Computed values

DFT-HSE06 gives C2MoV2 (R-3m, #166) a unit-cell volume (hexagonal axes) of 157.4 Å³, a number of atoms in the cell of 15 and a volume per atom of 10.49 Å³.
B3LYP predicts that CsInCl3 (I4/m) has a unit-cell volume (Z = 20) of 3610 Å³.
vdW-DF3-opt1 predicts that Ru5NiAl6 (Cmmm) has a unit-cell volume of 312.8 Å³ and a number of atoms in the cell of 24.
EAM (force field) gives Co5CuTi6 (Immm, #71) a unit-cell volume (24 atoms) of 342.3 Å³.
r2SCAN+rVV10 predicts that Ag2S3SnZn (Cc, #9) has a unit-cell volume (28 atoms) of 592.2 Å³ and a volume per atom of 21.15 Å³.
DFT-r2SCAN predicts that AlCuZr4 (P4/mmm, #123) has a unit-cell volume (Z = 1) of 120.1 Å³ and a volume per atom of 20.02 Å³.
DFT-r2SCAN predicts that Ni3Pd4 (I4/mmm, #139) has a unit-cell volume of 185.1 Å³ and a number of formula units Z of 2.
r2SCAN+rVV10 gives AgBiTe2 (Pnma, #62) a unit-cell volume (16 atoms) of 515.2 Å³.
BEEF-vdW predicts that Al4Ti3W (C2/m, #12) has a unit-cell volume of 253.5 Å³ and a number of formula units Z of 2.
DFT-PBE predicts that bcc Au has a unit-cell volume of 36.07 Å³ and a number of atoms in the cell of 2.
PET-OMAD-S (machine-learned potential) predicts that Al3N4Sc (P3m1, #156) has a unit-cell volume of 90.83 Å³ and a number of formula units Z of 1.
revTPSS predicts that Hf3O8Sn (P-43m, #215) has a unit-cell volume of 132.7 Å³ and a number of formula units Z of 1.
SevenNet-l3i5 (machine-learned potential) gives Ba2O9SrZr3 (Cmm2, #35) a unit-cell volume of 456.6 Å³ and a number of formula units Z of 2.
r2SCAN+rVV10 predicts that KYMgBr6 (P-31c) has a unit-cell volume of 598.3 Å³ and a number of atoms in the cell of 18.
AM05 gives Fe3GaN (Pm-3m, #221) (remark: doubtful: a missing or small moment may come from starting with too little spin, or none) a unit-cell volume (Z = 1) of 49.96 Å³.
PET-OMAD-S (machine-learned potential) predicts that HfMo2Ta6 (C2/m, #12) has a unit-cell volume of 313.9 Å³, a number of formula units Z of 2 and a volume per atom of 17.44 Å³.
Stillinger-Weber (force field) gives Cd4S2SeTe (P1, #1) a unit-cell volume of 442.3 Å³ and a number of formula units Z of 2.
DFT-PBEsol predicts that O6Sr2WZn (Fm-3m, #225) has a unit-cell volume of 500.1 Å³, a number of atoms in the cell of 40 and a volume per atom of 12.50 Å³.
DFT-PBE predicts that AlBGa2Sb4 (Pm, #6) has a unit-cell volume of 214.9 Å³ and a number of formula units Z of 1.
DFT-PBEsol gives Cd (Fm-3m, #225) a unit-cell volume (4 atoms) of 82.93 Å³ and a volume per atom of 20.73 Å³.
r2SCAN+rVV10 gives BrMg3NOSe3Y2 (P2_1/m, #11) a unit-cell volume of 429.4 Å³ and a number of atoms in the cell of 22.
DFT-r2SCAN predicts that Y8CuAg2 (C2/m) has a unit-cell volume of 605.0 Å³ and a number of atoms in the cell of 22.
rVV10 gives SSeSn2 (R3m, #160) a unit-cell volume (hexagonal axes) of 344.6 Å³ and a number of formula units Z of 3.
MACE-MPA-0 (machine-learned potential) gives Ge4Sn2STe5 (Cm) (remark: doubtful) a unit-cell volume of 694.0 Å³ and a number of atoms in the cell of 24.
PET-OMat-S (machine-learned potential) gives Au2BInS4 (I-4, #82) a unit-cell volume (16 atoms) of 324.3 Å³ and a volume per atom of 20.27 Å³.
DFT-HSE06 predicts that In2NP (P3m1, #156) has a unit-cell volume of 161.6 Å³, a number of atoms in the cell of 8 and a volume per atom of 20.19 Å³.
r2SCAN+rVV10 predicts that HfNF (Pmmn) has a unit-cell volume of 77.28 Å³, a number of formula units Z of 2 and a volume per atom of 12.88 Å³.
DFT-PBEsol gives Co8Pd (I4/mmm, #139) a unit-cell volume (18 atoms) of 197.1 Å³.
DFT-r2SCAN predicts that B5Ir3La3Rh6Si (P-62m, #189) has a unit-cell volume of 257.8 Å³ and a number of formula units Z of 1.
r2SCAN+rVV10 predicts that CuScS2 (P3m1) has a unit-cell volume (4 atoms) of 71.64 Å³.
DFT-r2SCAN gives GeO (P213) a unit-cell volume (8 atoms) of 115.2 Å³.
PBEsol0 gives As4In2SnZn (I-42m, #121) a unit-cell volume (Z = 2) of 415.1 Å³ and a volume per atom of 25.94 Å³.